Simulation summary

HSE06 run on 2H-WS2 [P63/mmc], vacancy of W next to interstitial H finished: E_bind (energy released on pairing) for (Va_{W}-H_{i})⁰ from Va_{W}⁻ + H_{i}⁺ = 1.77 eV, E_bind (energy released on pairing) for (Va_{W}-H_{i})⁻ from Va_{W}²⁻ + H_{i}⁺ = 2.24 eV, E_bind (energy released on pairing) for (Va_{W}-H_{i})²⁻ from Va_{W}²⁻ + H_{i}⁰ = 2.39 eV
r2SCAN run on monoclinic InGaZnO4 (indium gallium zinc oxide) [P2/m, #10], vacancy–vacancy complex (Va_{O}–Va_{O}), atomically ordered alloy finished: E_bind (energy released on pairing) for (Va_{O}-Va_{O})²⁺ from Va_{O}⁰ + Va_{O}²⁺ = 0.79 eV, E_bind (energy released on pairing) for (Va_{O}-Va_{O})⁰ from Va_{O}⁰ + Va_{O}⁰ = 0.14 eV
r2SCAN run on beta-Ga2O3 [C2/m], C on O's site next to interstitial Ga finished: E_bind (energy released on pairing) for (C_{O}-Ga_{i})³⁺ from C_{O}⁰ + Ga_{i}³⁺ = 0.29 eV, E_bind (energy released on pairing) for (C_{O}-Ga_{i})⁺ from C_{O}⁰ + Ga_{i}⁺ = 3.48 eV
HSE06 run on C-type yttrium(III) oxide, Ge–Al complex (Ge_{Y}–Al_{Y}) finished: E_bind (energy released on pairing) for EF at midgap = 0.56 eV, E_bind (energy released on pairing) for neutral pair from neutral constituents = 0.67 eV
r2SCAN run on rutile TiO2 [P42/mnm], F on O's site next to a vacancy of O (remark: sensitive to the host's soft mode; F_O–v_O(+3) may not be converged) finished: E_bind (energy released on pairing) for (F_{O}-Va_{O})³⁺ from F_{O}⁺ + Va_{O}²⁺ = -0.02 eV
HSE06 run on hexagonal La2O3 [P-3m1], N on O's site next to a vacancy of La (remark: the host may rearrange around N_O–v_La(0); the host may rearrange around v_La(0)) finished: E_bind (energy released on pairing) for neutral pair from neutral constituents = 4.02 eV
HSE06 run on alpha-aluminium oxide [R-3c, #167], N–C complex (N_{O}–C_{Al}) finished: E_bind (energy released on pairing) for EF at midgap = 2.96 eV, E_bind (energy released on pairing) for neutral pair from neutral constituents = 4.78 eV
PBE0 run on HfZrO4 [Pc], Ga on Hf's site next to Y on Hf's site, an ordered alloy (remark: the host may rearrange around Ga_Hf–Y_Hf(0)) finished: E_bind (energy released on pairing) for (Ga_{Hf}-Y_{Hf})⁰ from Ga_{Hf}⁰ + Y_{Hf}⁰ = 0.60 eV
PBE0 run on baddeleyite-type hafnium dioxide, F–Sc complex (F_{i}–Sc_{Hf}) (remark: Sc_Hf–F_i can rearrange into a lower defect; F_i can rearrange into a lower defect) finished: E_bind (energy released on pairing) for (Sc_{Hf}-F_{i})²⁻ from Sc_{Hf}⁻ + F_{i}⁻ = -0.12 eV
r2SCAN run on zinc-blende AlAs [F-43m], Be on Al's site next to Te on As's site finished: E_bind (energy released on pairing) for (Be_{Al}-Te_{As})⁰ from Be_{Al}⁻ + Te_{As}⁺ = 0.64 eV
HSE06 run on Si2N2O [Cmc21], F on O's site next to interstitial H (remark: the host may rearrange around F_O–H_i(0); the host may rearrange around F_O(0)) finished: E_bind (energy released on pairing) for neutral pair from neutral constituents = 4.15 eV
HSE06 run on α-SnO [P4/nmm], K on Sn's site next to interstitial H finished: E_bind (energy released on pairing) for EF at the VBM = 0.58 eV, E_bind (energy released on pairing) for EF at midgap = 0.58 eV, E_bind (energy released on pairing) for EF at the CBM = 0.58 eV, E_bind (energy released on pairing) for neutral pair from neutral constituents = 1.19 eV
HSE06 run on β-trisilicon tetranitride, O–H complex (O_{i}–H_{i}) finished: E_bind (energy released on pairing) for (H_{i}-O_{i})⁺ from H_{i}⁺ + O_{i}⁰ = 0.43 eV
r2SCAN run on 2H-MoS2 [P63/mmc], O on S's site next to Se on S's site finished: E_bind (energy released on pairing) for (O_{S}-Se_{S})⁰ from O_{S}⁰ + Se_{S}⁰ = 0.02 eV
r2SCAN run on monoclinic ZrO2 [P21/c], Mg on Zr's site next to Si on Zr's site (remark: the host may rearrange around Mg_Zr–Si_Zr(+1); a lower state of Mg_Zr–Si_Zr(+1) may be missing) finished: E_bind (energy released on pairing) for (Mg_{Zr}-Si_{Zr})⁺ from Mg_{Zr}⁰ + Si_{Zr}⁺ = 1.11 eV
HSE06 run on diamond-cubic germanium, Li–Sn complex (Li_{i}–Sn_{Ge}) finished: E_bind (energy released on pairing) for (Sn_{Ge}-Li_{i})⁺ from Sn_{Ge}⁰ + Li_{i}⁺ = 0.03 eV
HSE06 run on alpha-quartz silicon dioxide [P3_221, #154], Cu–Mg complex (Cu_{i}–Mg_{Si}) (remark: Mg_Si–Cu_i(0) can rearrange into a lower defect; Mg_Si–Cu_i can rearrange into a lower defect; the host may rearrange around Mg_Si(0)) finished: E_bind (energy released on pairing) for neutral pair from neutral constituents = 8.23 eV
HSE06 run on cubic diamond (carbon), Sn–Ge complex (Sn_{C}–Ge_{C}) (remark: Ge_C–Sn_C(0) may not be converged) finished: E_bind (energy released on pairing) for EF at midgap = -3.52 eV, E_bind (energy released on pairing) for EF at the CBM = -3.52 eV, E_bind (energy released on pairing) for neutral pair from neutral constituents = -3.52 eV
PBE0 run on quartz-type germanium oxide, H–vacancy complex (H_{i}–Va_{O}) finished: E_bind (energy released on pairing) for (Va_{O}-H_{i})⁺ from Va_{O}⁰ + H_{i}⁺ = 0.25 eV
HSE06 run on wurtzite zinc(II) oxide, S–F complex (S_{O}–F_{O}) (remark: the host may rearrange around S_O(+2)) finished: E_bind (energy released on pairing) for EF at the VBM = -0.13 eV
HSE06 run on diamond cubic elemental silicon [Fd-3m, #227], F–Ge complex (F_{i}–Ge_{Si}) finished: E_bind (energy released on pairing) for EF at the VBM = -0.01 eV, E_bind (energy released on pairing) for EF at midgap = -0.01 eV, E_bind (energy released on pairing) for EF at the CBM = 0.06 eV, E_bind (energy released on pairing) for neutral pair from neutral constituents = -0.01 eV
PBE0 run on HfSiO4 [I41/amd], Si on Hf's site next to Ti on Hf's site (remark: the host may rearrange around Si_Hf–Ti_Hf(+2); the host may rearrange around Si_Hf(+2)) finished: E_bind (energy released on pairing) for (Si_{Hf}-Ti_{Hf})²⁺ from Si_{Hf}²⁺ + Ti_{Hf}⁰ = 0.43 eV
HSE06 run on wurtzite gallium(III) nitride [P6_3mc, #186], Ga–In complex (Ga_{i}–In_{Ga}) finished: E_bind (energy released on pairing) for (In_{Ga}-Ga_{i})³⁺ from In_{Ga}⁰ + Ga_{i}³⁺ = 0.18 eV, E_bind (energy released on pairing) for (In_{Ga}-Ga_{i})⁺ from In_{Ga}⁰ + Ga_{i}⁺ = 0.16 eV
HSE06 run on zinc-blende gallium(III) antimonide [F-43m, #216], Zn–Ga complex (Zn_{Ga}–Ga_{Sb}) (remark: Ga_Sb(0) may not be converged) finished: E_bind (energy released on pairing) for EF at the VBM = 0.36 eV, E_bind (energy released on pairing) for neutral pair from neutral constituents = 0.36 eV